Ti6ON2(113) slab [P42/mnm, #136]; r2SCAN; surface formation energy 2.27 J m-2
BaCuSi [P213], (210) surface, ending in Cu over Cu and Si; r2SCAN; surface formation energy 0.70 J m-2
Hg3SSe2(010) slab [Cc, #9], 6.4 Å film; PBEsol; surface formation energy 0.25 J m-2
BaTiF6 [R-3m], (11-20) surface, 3.7 Å film; r2SCAN; surface formation energy 0.32 J m-2